Compound; Symmetry; Functional; Result
AlGa2PAs2; I-4m2, no. 119; r2SCAN+D4; "unit cell volume (12 atoms) 260.3 Å³; volume per atom 21.69 Å³"
CaLaZn3In; P3m1, no. 156; vdW-DF2; "unit cell volume (6 atoms) 157.8 Å³; volume per atom 26.30 Å³"
HfSnS2Se2; P2/m, no. 10; DFT-LDA; "unit cell volume (Z = 1) 137.1 Å³; volume per atom 22.85 Å³"
Zr3TiMn8; P3m1; r2SCAN meta-GGA; "unit cell volume 192.7 Å³; number of formula units Z 1"
SrCaLa4O8; Amm2, no. 38; r2SCAN meta-GGA; "unit cell volume (28 atoms) 475.4 Å³; volume per atom 16.98 Å³"
Ti3Mo2Cu; P4/mmm, no. 123; r2SCAN+SOC; unit cell volume (6 atoms) 91.94 Å³
TiSi31C32; P-43m, no. 215; r2SCAN+rVV10; unit cell volume (Z = 1) 665.0 Å³
Co2Al3; P-3m1; r2SCAN meta-GGA; unit cell volume (Z = 1) 66.58 Å³
ZnCd3S2Se2; Cm; r2SCAN meta-GGA; unit cell volume (16 atoms) 407.7 Å³
YTl2BiSe2S2; P2/m; r2SCAN meta-GGA; "unit cell volume (8 atoms) 226.7 Å³; volume per atom 28.34 Å³"
WMoS4; P-6m2; MACE-MPA-0+D3(BJ) (machine-learned potential); "unit cell volume 107.2 Å³; number of atoms in the cell 6"
La2Ag3AlSn4; P-4m2; GGA-PBEsol; unit cell volume (10 atoms) 238.3 Å³
Mn2Co3Ga3; Fmmm; r2SCAN meta-GGA; unit cell volume (32 atoms) 410.9 Å³
AuIn; P21/m, no. 11; HISS; "unit cell volume 167.9 Å³; number of formula units Z 4"
CuPt-ordered GaP0.5As0.5; -; GGA-PBE; "unit cell volume (hexagonal axes) 271.3 Å³; number of atoms in the cell 12"
γ-magnesium hydride; -; MACE-MPA-0 (machine-learned potential); "unit cell volume 120.9 Å³; number of atoms in the cell 12"